| Crystal | Space group | System | Functional | Result |
|---|---|---|---|---|
| molybdenum(IV) telluride | #187 | T = 300 K | r2SCAN+rVV10 | cubic-to-harmonic force ratio in percent at classical thermal displacements 14; four-phonon percentage of the total scattering rate of heat-carrying phonons 3; percentage of κ$_{lat}$ carried by phonon coherences 0.00 |
| CuY$_{2}$Ge$_{4}$O$_{12}$ | #2 | T = 600 K | r2SCAN | cubic-to-harmonic force ratio in percent at classical thermal displacements 21; four-phonon percentage of the total scattering rate of heat-carrying phonons 26; percentage of κ$_{lat}$ carried by phonon coherences 31 |
| Gd$_{2}$OSeF$_{2}$ | #176 | T = 600 K | r2SCAN | cubic-to-harmonic force ratio in percent at classical thermal displacements 22; four-phonon percentage of the total scattering rate of heat-carrying phonons 9; percentage of κ$_{lat}$ carried by phonon coherences 23 |
| GaNd$_{3}$O$_{6}$ | #36 | T = 300 K | r2SCAN | cubic-to-harmonic force ratio in percent at classical thermal displacements 17; four-phonon percentage of the total scattering rate of heat-carrying phonons 5; percentage of κ$_{lat}$ carried by phonon coherences 8 |
| ZnFeP$_{2}$O$_{8}$ | #11 | T = 600 K | r2SCAN+U | cubic-to-harmonic force ratio in percent at classical thermal displacements 22; four-phonon percentage of the total scattering rate of heat-carrying phonons 19; percentage of κ$_{lat}$ carried by phonon coherences 30 |
| diantimony tritelluride | #164 | T = 300 K | r2SCAN+rVV10 | cubic-to-harmonic force ratio in percent at classical thermal displacements 21; four-phonon percentage of the total scattering rate of heat-carrying phonons 8; percentage of κ$_{lat}$ carried by phonon coherences 9 |
| melilite-type MgEu$_{2}$Si$_{2}$O$_{7}$ | - | T = 300 K | r2SCAN | cubic-to-harmonic force ratio in percent at classical thermal displacements 15; four-phonon percentage of the total scattering rate of heat-carrying phonons 10; percentage of κ$_{lat}$ carried by phonon coherences 19 |
| RuBaSbO$_{6}$ | #149 | T = 300 K | r2SCAN | cubic-to-harmonic force ratio in percent at classical thermal displacements 14; four-phonon percentage of the total scattering rate of heat-carrying phonons 7; percentage of κ$_{lat}$ carried by phonon coherences 2 |
| AlTi4N3 | P63/mmc | at 300 K | r2SCAN | cubic-to-harmonic force ratio in percent at classical thermal displacements 13; four-phonon percentage of the total scattering rate of heat-carrying phonons 6; percentage of κ$_{lat}$ carried by phonon coherences 1 |
| FeMg$_{3}$Si$_{2}$O$_{8}$ | #26 | T = 300 K | r2SCAN+U | cubic-to-harmonic force ratio in percent at classical thermal displacements 14; four-phonon percentage of the total scattering rate of heat-carrying phonons 5; percentage of κ$_{lat}$ carried by phonon coherences 6 |
| NaCaAsO4 | Pnma | at 600 K | r2SCAN | cubic-to-harmonic force ratio in percent at classical thermal displacements 23; four-phonon percentage of the total scattering rate of heat-carrying phonons 14; percentage of κ$_{lat}$ carried by phonon coherences 26 |
| Y2MnO4(AsO4) | I-4m2 | at 600 K | r2SCAN+U | cubic-to-harmonic force ratio in percent at classical thermal displacements 22; four-phonon percentage of the total scattering rate of heat-carrying phonons 13; percentage of κ$_{lat}$ carried by phonon coherences 11 |
| LuCsS$_{2}$ | #194 | T = 600 K | r2SCAN+rVV10 | cubic-to-harmonic force ratio in percent at classical thermal displacements 26; four-phonon percentage of the total scattering rate of heat-carrying phonons 17; percentage of κ$_{lat}$ carried by phonon coherences 5 |
| Sr$_{2}$CN$_{2}$Cl$_{2}$ | #12 | T = 600 K | r2SCAN | cubic-to-harmonic force ratio in percent at classical thermal displacements 23 |
| CaZnGeO4 | Cmcm | at 600 K | r2SCAN | cubic-to-harmonic force ratio in percent at classical thermal displacements 24; four-phonon percentage of the total scattering rate of heat-carrying phonons 11; percentage of κ$_{lat}$ carried by phonon coherences 11 |
| praseodymium(III) phosphate | #14 | T = 300 K | r2SCAN | cubic-to-harmonic force ratio in percent at classical thermal displacements 13; four-phonon percentage of the total scattering rate of heat-carrying phonons 7; percentage of κ$_{lat}$ carried by phonon coherences 8 |
| Al$_{5}$P$_{3}$Se$_{3}$ | #25 | T = 600 K | r2SCAN | cubic-to-harmonic force ratio in percent at classical thermal displacements 22; four-phonon percentage of the total scattering rate of heat-carrying phonons 21; percentage of κ$_{lat}$ carried by phonon coherences 3 |
| scheelite-type SrMoO4 | I41/a | at 600 K | r2SCAN | cubic-to-harmonic force ratio in percent at classical thermal displacements 20; four-phonon percentage of the total scattering rate of heat-carrying phonons 15; percentage of κ$_{lat}$ carried by phonon coherences 20 |
| CrCoS$_{3}$ | #11 | T = 600 K | r2SCAN | cubic-to-harmonic force ratio in percent at classical thermal displacements 22; four-phonon percentage of the total scattering rate of heat-carrying phonons 6; percentage of κ$_{lat}$ carried by phonon coherences 4 |
| ZnCaPF | #129 | T = 300 K | r2SCAN | cubic-to-harmonic force ratio in percent at classical thermal displacements 21; four-phonon percentage of the total scattering rate of heat-carrying phonons 9; percentage of κ$_{lat}$ carried by phonon coherences 5 |
| Zr$_{3}$La$_{4}$O$_{12}$ | #2 | T = 600 K | r2SCAN | cubic-to-harmonic force ratio in percent at classical thermal displacements 20; four-phonon percentage of the total scattering rate of heat-carrying phonons 9; percentage of κ$_{lat}$ carried by phonon coherences 28 |
| double perovskite CaBa$_{2}$TeO$_{6}$ | - | T = 600 K | r2SCAN | cubic-to-harmonic force ratio in percent at classical thermal displacements 20; four-phonon percentage of the total scattering rate of heat-carrying phonons 37; percentage of κ$_{lat}$ carried by phonon coherences 21 |
| ZnAlON | Pca21 | at 600 K | r2SCAN | cubic-to-harmonic force ratio in percent at classical thermal displacements 21; four-phonon percentage of the total scattering rate of heat-carrying phonons 10; percentage of κ$_{lat}$ carried by phonon coherences 3 |
| Zn4MnS5 | P3m1 | at 600 K | r2SCAN | cubic-to-harmonic force ratio in percent at classical thermal displacements 30; four-phonon percentage of the total scattering rate of heat-carrying phonons 39 |
| SnIn$_{2}$CaO$_{6}$ | #146 | T = 300 K | r2SCAN | cubic-to-harmonic force ratio in percent at classical thermal displacements 16; four-phonon percentage of the total scattering rate of heat-carrying phonons 4; percentage of κ$_{lat}$ carried by phonon coherences 3 |
| AlGaMgTeSe$_{3}$ | #1 | T = 600 K | r2SCAN+rVV10 | cubic-to-harmonic force ratio in percent at classical thermal displacements 26; four-phonon percentage of the total scattering rate of heat-carrying phonons 14; percentage of κ$_{lat}$ carried by phonon coherences 3 |
| InCd$_{2}$AgS$_{4}$ | #8 | T = 300 K | r2SCAN+rVV10 | cubic-to-harmonic force ratio in percent at classical thermal displacements 24; four-phonon percentage of the total scattering rate of heat-carrying phonons 37; percentage of κ$_{lat}$ carried by phonon coherences 10 |
| trithorium tetraphosphide | #220 | T = 600 K | r2SCAN | cubic-to-harmonic force ratio in percent at classical thermal displacements 20; four-phonon percentage of the total scattering rate of heat-carrying phonons 8; percentage of κ$_{lat}$ carried by phonon coherences 10 |
| lithium magnesium germanate | #31 | T = 600 K | r2SCAN | cubic-to-harmonic force ratio in percent at classical thermal displacements 25; four-phonon percentage of the total scattering rate of heat-carrying phonons 8; percentage of κ$_{lat}$ carried by phonon coherences 7 |
| Sr$_{3}$TeS$_{2}$ | #164 | T = 300 K | r2SCAN+rVV10 | cubic-to-harmonic force ratio in percent at classical thermal displacements 19; four-phonon percentage of the total scattering rate of heat-carrying phonons 8; percentage of κ$_{lat}$ carried by phonon coherences 2 |
| ScBa$_{2}$AsO$_{6}$ | #225 | T = 600 K | r2SCAN | cubic-to-harmonic force ratio in percent at classical thermal displacements 18; four-phonon percentage of the total scattering rate of heat-carrying phonons 8; percentage of κ$_{lat}$ carried by phonon coherences 9 |
| ZnMnGa4Se8 | C2 | at 600 K | r2SCAN+rVV10 | cubic-to-harmonic force ratio in percent at classical thermal displacements 27; four-phonon percentage of the total scattering rate of heat-carrying phonons 16; percentage of κ$_{lat}$ carried by phonon coherences 5 |